When the point defect V$_\text{Zr}^{0}$ in vacancy-ordered double perovskite caesium zirconium chloride (36-atom simulation cell) is calculated with r²SCAN, the mean outward NN displacement Δr around the defect is -0.202 angstrom and the greatest distance moved by any host atom is 0.894 angstrom.
When the point defect V$_\text{Pd}^{0}$ in PdLa$_{2}$As (Cmcm) (32-atom simulation cell) is calculated with r²SCAN, the mean outward NN displacement Δr around the defect is 0.040 angstrom and the greatest distance moved by any host atom is 0.114 angstrom.
When the point defect V$_\text{Zr}^{0}$ (15-fold site) in Sn$_{2}$GaZr$_{5}$ (C2/c) (32-atom simulation cell) is calculated with r²SCAN, the mean outward NN displacement Δr around the defect is -0.002 angstrom and the greatest distance moved by any host atom is 0.124 angstrom.
We ran r²SCAN on the point defect Mo$_\text{Al}^{0}$ in AlMo$_{2}$W (Fm$\bar{3}$m) (32-atom simulation cell) and found that its mean outward NN displacement Δr around the defect is -0.037 angstrom and its greatest distance moved by any host atom is 0.045 angstrom.